First-principles data

At the r²SCAN level, Co3 Nb3 Sb4 [I-43d] shows a calculated smallest direct gap of 0.66 eV.
At the r²SCANh level, K1 Li2 Nb1 O4 [P3<sub>1</sub>21] shows a calculated smallest direct gap of 6.08 eV, a D<sub>calc</sub> of 3.23 g/cc and a decomposition energy ΔE<sub>d</sub> (compound minus competing phases) of 30 meV per atom.
According to HSE06, Br1 Cl3 Pb1 [P-1] has a calculated smallest direct gap of 3.24 eV.
According to r²SCAN, Bi1 O4 P1 [I4<sub>1</sub>/a] has a calculated smallest direct gap of 4.27 eV.
At the HSE06 level, Ge1 Na2 Se4 Zn1 [I-4] shows a calculated smallest direct gap of 2.65 eV.
At the HSE06 level, F4 Li2 Mg1 [C2/m] shows a calculated smallest direct gap of 9.41 eV.
At the HSE06 level, Au1 I3 Li2 [P-42<sub>1</sub>m] shows a calculated smallest direct gap of 3.50 eV and a calculated SOC-corrected band gap of 3.24 eV.
At the r²SCAN+rVV10 level, ordered KTa<sub>0.5</sub>Nb<sub>0.5</sub>O<sub>3</sub> [Cm] shows a calculated smallest direct gap of 2.74 eV.
At the HSE06 level, K5 Mo2 S10 Sc3 [C2/m] shows a calculated smallest direct gap of 1.91 eV.
According to HSE06, Mn1 Rb2 Se2 [Ibam] has a calculated smallest direct gap of 3.29 eV.
According to HSE06+D3, Cs6 O1 Se2 [Fm-3m] has a calculated smallest direct gap of 3.03 eV, a D<sub>calc</sub> of 5.04 g/cc and a decomposition energy ΔE<sub>d</sub> (compound minus competing phases) of -17 meV per atom.
At the HSE06+D3 level, AuSeCl [P21/m] shows a calculated smallest direct gap of 1.66 eV, a D<sub>calc</sub> of 7.59 g/cc and a decomposition energy ΔE<sub>d</sub> (compound minus competing phases) of 53 meV per atom.
At the HSE06 level, O6 Ra2 Sr1 Te1 [Fm-3m] shows a calculated smallest direct gap of 4.97 eV.
According to HSE06, B2 S4 Sr1 [Cc] has a calculated smallest direct gap of 3.33 eV.
According to r²SCANh, Br2 Cl2 Li1 Y1 [I-4] has a calculated smallest direct gap of 5.16 eV and a D<sub>calc</sub> of 3.64 g/cc.
According to r²SCAN, As2 Ge1 Mn1 [I-42d] has a calculated smallest direct gap of 1.41 eV.
At the HSE06 level, InAl3P4 [R3m] shows a calculated smallest direct gap of 2.83 eV.
At the r²SCANh level, Ba3 Hf2 O9 Pb1 [P-3c1] (NSP calculation) shows a calculated smallest direct gap of 4.45 eV and a D<sub>calc</sub> of 8.37 g/cc.
At the HSE06 level, LiCoSe2 [P-3m1] shows a calculated smallest direct gap of 1.74 eV.
At the HSE06 level, B3 Na2 O1 [Cmmm] shows a calculated smallest direct gap of 0.50 eV.
At the HSE06 level, Cs1 S5 Sn1 Ta1 [P1] shows a calculated smallest direct gap of 2.44 eV and a calculated SOC-corrected band gap of 2.37 eV.
At the HSEsol level, Br3 Cl3 Ra2 Sn1 [P2<sub>1</sub>/c] shows a calculated smallest direct gap of 4.30 eV, a calculated SOC-corrected band gap of 4.18 eV, a D<sub>calc</sub> of 5.44 g/cc and a decomposition energy ΔE<sub>d</sub> (compound minus competing phases) of 16 meV per atom.
According to HSE06, F1 O2 Ta1 [Pmma] has a calculated smallest direct gap of 4.40 eV, a calculated SOC-corrected band gap of 4.23 eV and a D<sub>calc</sub> of 6.45 g/cc. As measured, F1 O2 Ta1 (Pm-3m) has an optical gap of 4.1 eV (powder, diffuse reflectance).
At the HSE06 level, B6 Ba2 Ca1 O12 [R-3] shows a calculated smallest direct gap of 7.03 eV, a D<sub>calc</sub> of 3.55 g/cc and a decomposition energy ΔE<sub>d</sub> (compound minus competing phases) of -4 meV per atom.